Computed values

With PBE+D3, we obtain for In8P7As (R3, no. 146) a volume of the conventional unit cell (hexagonal axes, 48 atoms) of 1159 Å³.